r2SCAN predicts that CuAgZn (Imm2) has a heat of formation of 0.0 eV/atom. HSE06 predicts that InSe2 (C2/m) has a calculated 1L band gap of 1.32 eV. r2SCAN+rVV10 shifted to the HSE06 gap gives Cs2PaBr6 (Fm-3m) a direct optical absorption onset E_onset at 10 μm⁻¹ of 6.17 eV, an absorption coefficient at 589 nm from direct transitions of 0.00 per μm and a maximum theoretical PV efficiency for a 0.5-micrometer-thick absorber (direct absorption only) of 0.0 %. r2SCAN predicts that WTeO6 (R-3) (temperature: 600 K) has a median MFP of heat-carrying phonons of 19 nm, a median group velocity vg of the heat carriers of 4.6 km/s and a median relaxation time of heat-carrying phonons of 4.2 ps. PBEsol gives K3SF (Pm-3m) a heat of formation of -1.7 eV/atom. r2SCAN predicts that titanium nitride (Ti4N5) (I4/m) has an imaginary part of the interband dielectric function at 0.5 eV of 23, an imaginary part of the interband dielectric function at 0.75 eV of 10, an imaginary part of the interband dielectric function at 1 eV of 4.9, an imaginary part of the interband dielectric function at 1.25 eV of 3.4, an imaginary part of the interband dielectric function at 1.5 eV of 4.2 and an imaginary part of the interband dielectric function at 2 eV of 11. r2SCAN predicts that Y3Si5 in contact with InAlP2(110) has an interfacial energy of -0.104 J/m². HISS+SOC predicts that intermetallic TaRh2Al5 (I4/mmm) (pressure: 6 GPa) has a calculated VBM–CBM gap of 0.0 eV. r2SCAN predicts that Bi2GeS (I-42d) (at the lattice parameters of Tl2GeS) has a lowest Γ-point phonon frequency excluding acoustic modes (imaginary reported as negative) of -133.0 cm^-1. HSE06 gives the O_P defect in calcium silver phosphide (CaAgP) (P-62m) (2d (1/3, 2/3, z) with z = 0.5) an ε(+1/0) − Ev of 0.15 eV and an Ec − ε(+1/0) of 0.00 eV. r2SCAN gives CaLa2IrO6 (P21/c) a valence band edge splitting ΔEv between spin channels of 0.17 eV and an energy separation between the spin-up and spin-down conduction band minima of 2.46 eV. r2SCAN+rVV10 gives a hexagonal Tm(0001)/A15 Nb3Te(111) junction a work of interfacial separation of 3.03 J/m², a shortest distance across the interface of 2.81 Å and a work function of Tm minus that of Nb3Te of -0.25 eV. PBEsol gives yttrium gallium aluminum nitride (YGa3Al2N6) (P-4m2) a lowest Γ-point phonon frequency excluding acoustic modes (imaginary reported as negative) of 58.09 cm^-1, a mean electronic dielectric constant ε∞ of 6.004 and a polarization-averaged long-wavelength refractive index of 2.450. r2SCAN gives YPt2GeSi (P4/nmm) an imaginary part of the interband dielectric function at 0.5 eV of 55, an imaginary part of the interband dielectric function at 0.75 eV of 35, an imaginary part of the interband dielectric function at 1 eV of 29, an imaginary part of the interband dielectric function at 1.25 eV of 22, an imaginary part of the interband dielectric function at 1.5 eV of 18 and an imaginary part of the interband dielectric function at 2 eV of 13. r2SCAN predicts that barium titanium tantalum oxide (Ba7Ti2Ta4O21) (R-3m) has an occupation n_2p per O atom of 5.1 and a mean energy of the filled oxygen 2p states measured from the valence band edge of -1.95 eV. r2SCAN gives the Nd3CuGeS7 (11-20) surface (P63) (top layer half a layer of Cu2Ge2S2, then 2 S) (remark: 4f levels left out) a position of filled surface states above the valence band edge of 0.26 eV and an isotropic surface stress f (tensile positive) of 1.4 N/m.